Crystal; Symmetry; Case; Theory; Result
Au3InSb2; I4/mmm; -; r2SCAN+rVV10; average DOS within approximately ±0.2 eV of the Fermi level 0.390 states/eV per atom
Nb7V; I4/mmm; -; DFT-r2SCAN; "unscreened plasma frequency 4.61 eV; rms Fermi velocity ⟨v_F²⟩^(1/2) 3.38 ×10⁵ m/s; ρ_0λ product 8.80 ×10⁻¹⁶ Ω m²; minimum unscreened plasma frequency 4.47 eV; maximum Drude plasma frequency 4.89 eV; ρ × λ (best axis) 7.98 ×10⁻¹⁶ Ω m²"
LaMg₂Bi₂; P-3m1, #164; -; r2SCAN+rVV10; "CIELAB lightness L* 71; colour parameter a* -1; CIELAB b* 2; CIELAB chroma 2"
C₄H₄Br₂; P-1, #2; -; MS-PBEl; electron effective mass m* 1.57 m₀
TlBiTe₂; R-3m, #166; -; r2SCAN+rVV10; net spin moment 0.00 μB per atom
I4₁md NbP(001)/Fd-3m Si(111) interface; -; -; r2SCAN+rVV10; shortest nearest-neighbor distance across the interface 2.54 angstrom
SrBeAsH; P3m1, #156; -; SevenNet-0 (machine-learned potential); "Voigt–Reuss–Hill shear modulus 30.53 GPa; aggregate Young's modulus Y (VRH) 79.44 GPa; C11 124.4 GPa; C12 58.43 GPa; C13 40.71 GPa; C33 86.89 GPa"
Ca₂Zr₂N₃; R-3m, #166; spin-orbit: if heavy; DFT-r2SCAN; r2SCAN resistivity of a square wire of width 8 nm at 300 K, including any spin-orbit correction 22.9 μΩ·cm